First-principles data

GaPtSn (F-43m, no. 216); Eliashberg theory (on r2SCAN's linear response, with PBEsol's spin-orbit correction); electron–phonon coupling constant times mean square phonon energy (r2SCAN, including any spin–orbit correction): 93 meV²; ω<sub>log</sub> (r2SCAN, with any SOC correction): 10.9 meV
Ag<sub>2</sub>AsCuSe<sub>4</sub> (I-4, no. 82); r2SCAN + SOC (remark: The undoped crystal's own electrons and holes change the coefficient by 10 μV/K or more up to 10¹⁹ per cm³ at 300 K, up to 10²⁰ at 600 K and up to 10²⁰ at 900 K, and the second set's often at heavier doping and lower temperature too. Those values, of which some even have their sign reversed, hang on the gap, and on giving electrons and holes the same relaxation time. r2SCAN can close a real gap. HSE06 gives these bands a gap of 0.41 eV); S<sub>undoped</sub>(300 K) with DOS scattering: -61 uV/K; S<sub>undoped</sub>(600 K) with DOS scattering: -31 uV/K; S<sub>undoped</sub>(900 K) with DOS scattering: -22 uV/K
Cu<sub>2</sub>Rb<sub>2</sub>STe (Amm2, no. 38), neutral Cu-on-Te antisite, 36-site supercell; DFT-HSE06; calculated energy of the lowest unoccupied state relative to the highest occupied state: 1.032 eV; total magnetization of the cell: 1 Bohr magnetons; maximum site-projected spin moment: 0.092 Bohr magnetons
BaLa<sub>2</sub>MnS<sub>5</sub> (102) surface (I4/mcm, no. 140), terminated by La over S, from the bulk band edges; DFT-r2SCAN; surface electron affinity: 3.2 eV